## P-4m2 CdZnTe2(001) [zincblende (100)] on I4/mmm Ba2SnO4(001)
r²SCAN+rVV10 results
work of separation: 0.63 J/m^2
d$_{min}$ (film–substrate): 1.92 angstrom
interface dipole potential step ΔV: 2.67 eV

## rhombohedral BaTiF$_6$(10$\bar{1}$0) with a CsCl-type HoHg(100) overlayer
r²SCAN+rVV10 results
remark: this method failed a lab check: work of separation
work of separation: 1.42 J/m^2

## rhombohedral RbLuO$_2$(0001) with a cubic LaPd$_3$(111) overlayer
r²SCAN+rVV10 results
remark: this method failed a lab check: work of separation
work of separation: 0.46 J/m^2

## rhombohedral Pt$_3$Te$_4$(0001) with a fcc Au(111) overlayer
r²SCAN+rVV10 results
work of separation: 1.14 J/m^2
d$_{min}$ (film–substrate): 2.72 angstrom
Φ(Au) − Φ(Pt$_3$Te$_4$): 0.463 eV